Calculations on Y vacancy in Y2ZnS4 (space group Pnma) (site 4c at 0.23 0.25 0.49) with r2SCAN with HSE06 band edges yield a unpaired electrons (charge +3) of 0.00, a unpaired electrons (charge +1) of 0.00, a unpaired electrons (charge -2) of 1 and a unpaired electrons (charge -3) of 0.00.

With r2SCAN with HSE06 band edges, we obtain for the P_{Si} defect in Ag4CdSi2S7 (space group No. 9) (on the 4a site, fractional coordinates 0.14, 0.19, 0.72) an emission width at 300 K (hole capture at charge 0) of 0.47 eV.

With r²SCAN, we obtain for a nearest-neighbor P_{Si}–H_{i} pair in ZrSiO4 (space group No. 141) a metastable transition level above valence band (+2/+1) of 4.70 eV, a metastable transition level above valence band (+1/0) of 2.10 eV, a metastable transition level above valence band (0/-1) of 5.29 eV and a metastable transition level above valence band (-1/-2) of 4.70 eV.

With r2SCAN+rVV10, we obtain for RbLi2InCl6 (space group No. 148) an electron mass (in the ab plane) of 0.97 m_e and an electron mass (along c) of 1.0 m_e.

With HSE, we obtain for NbNi6Ge (space group No. 187) a computed band gap of 0.00 eV.

Calculations on Rh2In2Sn (space group P-3m1) (-3% biaxial strain in the (0001) plane) with HSE yield a computed band gap of 0.00 eV.

Calculations on the (001) CF-type CaAl2O4 surface (O termination above CaO) with r²SCAN yield a surface energy of 1.65 J/m².

With r²SCAN, we obtain for MgLa2Y (space group P4mm) (+1.6% biaxial strain in the (001) plane) a strain normal to the (001) plane of -2.222 %.

With HSE, we obtain for MgCd3Se4 (space group P-4m2) a computed smallest direct gap of 1.913 eV.

Calculations on the Nb 3d core level of Sr2TmNbO6 (space group No. 44) (reference: niobium, in space group 229) with r²SCAN yield a binding energy from the valence band top of 204.77 eV, a binding energy shift of 2.47 eV, an initial state part of the shift of 0.48 eV and a screening part of the shift of 1.99 eV.

Calculations on K2U3SnS8 (space group No. 160) with r2SCAN+rVV10 yield a volume of 30.8 Å³ per atom.

With HSE, we obtain for In3GaP2Sb2 (space group No. 8) (remark: doubtful: the gap is so narrow that the bands may be inverted) an electron effective mass of 0.04 electron masses.

With r2SCAN+U+rVV10, we obtain for MnF5 (space group No. 4) a hole mass (at 7° from a) of 5.6 m_e, a hole mass (along b) of 12 m_e and a hole mass (at 7° from the normal to the ab plane) of 39 m_e.

Calculations on CaPdAs (space group No. 62) with r²SCAN yield a mean Bader basin volume (Ca) of 13.2 Å³, a mean Bader basin volume (Pd) of 21.8 Å³ and a mean Bader basin volume (As) of 24.0 Å³.

Calculations on monolayer WS2 on graphite with r2SCAN+rVV10 with HSE06 band edges (remark: this method failed a lab check: a barrier's change between two contacts, against spectra) yield an electron barrier of 0.718 eV and a hole barrier of 1.349 eV.

With r²SCAN, we obtain for YZrMn17 (space group No. 1) a magnetic moment of 0.00 μB per atom.